Simulation summary

crystal & space group & functional & result \\
\hline
NbWS$_4$ & Pm & r2SCAN+D4 & exfoliation energy (E$_{exf}$) 21.3 meV/Å²; exfoliation energy without dispersion correction 5.79 meV/Å² \\
V(SH)S & P2$_1$/m & r2SCAN+rVV10 & exfoliation energy (E$_{exf}$) 21.2 meV/Å²; E$_{exfol}$/atom 56 meV per atom; interlayer binding energy for an energetically more favourable stacking 22.7 meV/Å²; monolayer ionization energy 4.65 eV \\
Ti2PS2 & R-3m & r2SCAN+rVV10 & exfoliation energy (E$_{exf}$) 23.9 meV/Å²; E$_{exfol}$/atom 49 meV per atom; Fermi-level DOS of the isolated layer 0.47 per eV per atom; monolayer work function 5.72 eV; vertical distance between the top and bottom atoms of a layer 5.73 angstrom \\
Nb$_4$S & P4/nmm & r2SCAN+D4 & exfoliation energy (E$_{exf}$) 33.3 meV/Å²; exfoliation energy without dispersion correction 13.4 meV/Å² \\
InCl3 & R-3 & r2SCAN+rVV10 & exfoliation energy (E$_{exf}$) 10.9 meV/Å²; E$_{exfol}$/atom 48 meV per atom; monolayer ionization energy 8.54 eV; electron affinity of an isolated layer 3.91 eV \\
NpBr$_4$ & C2/m & r2SCAN+rVV10 & exfoliation energy (E$_{exf}$) 10.6 meV/Å²; E$_{exfol}$/atom 52 meV per atom; monolayer ionization energy 7.13 eV; electron affinity of an isolated layer 6.06 eV \\
Ta$_7$Se$_{12}$ & C2/m & r2SCAN+rVV10 & exfoliation energy (E$_{exf}$) 25.6 meV/Å²; E$_{exfol}$/atom 41 meV per atom; interlayer binding energy for an energetically more favourable stacking 26.1 meV/Å²; Fermi-level DOS of the isolated layer 0.39 per eV per atom; monolayer work function 5.59 eV \\
CaHgI4 & P2/m & r2SCAN+rVV10 & exfoliation energy (E$_{exf}$) 11.9 meV/Å²; E$_{exfol}$/atom 65 meV per atom; monolayer ionization energy 6.65 eV \\
Ta$_5$Se$_2$ & I4/mmm & optB86b-vdW & exfoliation energy (E$_{exf}$) 33.7 meV/Å² \\
AgV4S8 & Pm & r2SCAN+rVV10 & exfoliation energy (E$_{exf}$) 26.0 meV/Å²; E$_{exfol}$/atom 36 meV per atom; Fermi-level DOS of the isolated layer 0.17 per eV per atom; vacuum level difference between the two sides of the monolayer 0.08 eV; vertical distance between the top and bottom atoms of a layer 10.10 angstrom \\
TaS$_2$ & P6$_3$/mmc & r2SCAN+rVV10 & exfoliation energy (E$_{exf}$) 14.0 meV/Å²; E$_{exfol}$/atom 45 meV per atom; interlayer binding energy for an energetically more favourable stacking 22.3 meV/Å²; Fermi-level DOS of the isolated layer 0.57 per eV per atom; monolayer work function 5.93 eV \\
Yb$_2$Cu$_3$(TeO$_3$)$_4$Cl$_4$ & P-1 & r2SCAN+rVV10 & exfoliation energy (E$_{exf}$) 28.4 meV/Å²; E$_{exfol}$/atom 49 meV per atom; monolayer ionization energy 6.78 eV; electron affinity of an isolated layer 6.46 eV \\
Ba$_2$CuAl & R3m & r2SCAN+rVV10 & exfoliation energy (E$_{exf}$) 29.1 meV/Å²; E$_{exfol}$/atom 128 meV per atom; Fermi-level DOS of the isolated layer 0.22 per eV per atom; single-layer band overlap 0.21 eV; monolayer work function 2.38 eV \\
NbSe$_2$ & P-3m1 & r2SCAN+rVV10 & exfoliation energy (E$_{exf}$) 24.7 meV/Å²; E$_{exfol}$/atom 87 meV per atom; Fermi-level DOS of the isolated layer 0.47 per eV per atom; monolayer work function 5.10 eV; single-layer total magnetization 0.43 μB per formula unit \\
BiSbTeSe$_2$ & R3m & r2SCAN+rVV10 & exfoliation energy (E$_{exf}$) 20.5 meV/Å²; E$_{exfol}$/atom 62 meV per atom; vacuum level difference between the two sides of the monolayer 0.64 eV; vertical distance between the top and bottom atoms of a layer 7.03 angstrom \\
Ge2Te3 & P-31m & r2SCAN+rVV10 & exfoliation energy (E$_{exf}$) 22.2 meV/Å²; exfoliation energy without dispersion correction 6.55 meV/Å² \\